chalcopyrite ZnSnP2 in I-42d; rVV10; volume: 24 Å³ per atom
V2CoPd in P4/mmm; r2SCAN meta-GGA; interband ε2 (0.5 eV): 58; interband ε2 (0.75 eV): 52; interband ε2 (1 eV): 45; interband ε2 (1.25 eV): 38; interband ε2 (1.5 eV): 41; interband ε2 (2 eV): 31
NbPd5Cu2 in No. 139; r2SCAN meta-GGA; states at the Fermi level: 0.28 per eV per atom
W5Mo4Re3C12 in No. 174; r2SCAN meta-GGA; magnetic moment: 0.0 μB per atom
Ba5SrO2S4 in C2/m; HSE06 hybrid DFT; volume: 28 Å³ per atom
amorphous (PbO)0.387(La2O3)0.075(TeO2)0.538; r²SCAN+rVV10 (remark: a learned potential made the glass; this method failed its lab check; its conductivities tend to be low); Allen-Feldman thermal conductivity (100 K): 0.248 W/(m K); Allen-Feldman thermal conductivity (150 K): 0.304 W/(m K); Allen-Feldman thermal conductivity (200 K): 0.341 W/(m K); Allen-Feldman thermal conductivity (250 K): 0.367 W/(m K); Allen-Feldman thermal conductivity (400 K): 0.409 W/(m K); Allen-Feldman thermal conductivity (500 K): 0.422 W/(m K)
2H-CuAlO2 in P63/mmc, +1.6% biaxial strain in the (10-10) plane; HSE06 hybrid DFT; lowest optical phonon at the zone centre (negative if imaginary): 78.73 cm⁻¹
SrMgLa2O5 in No. 71; DFT (PBEsol) (remark: without LO-TO splitting); highest zone-center phonon: 763 cm⁻¹
Li7TaO6 in No. 146, applied [0001]–[11-20] shear of +0.75%; HSE06 hybrid DFT; onset of strong absorption (10 per μm): 6.438 eV; reflectance at 589 nm: 7.822 %; refractive index at 589 nm: 1.776; extinction coefficient at 589 nm: 0.000; refractive index at 193 nm: 2.592; extinction coefficient at 193 nm: 0.121
Cd2ZnS2Se in No. 156, pressure: 1.5 GPa; HSE06@PBE; theoretical smallest direct gap: 1.608 eV
Y2H2Te3Se in No. 6; HSE06+D3; highest zone-centre vibration of the computed cell: 2128 cm⁻¹; energy of mixing from YHSe2 and YHTe2 in the P21/m structure: 13.91 meV/atom
RhPd2Sn4 in No. 12; r2SCAN meta-GGA; states at the Fermi level per eV per atom of its element (Rh 4d): 0.39; states at the Fermi level per eV per atom of its element (Pd 4d): 0.15; states at the Fermi level per eV per atom of its element (Sn 5s): 0.064; states at the Fermi level per eV per atom of its element (Sn 5p): 0.31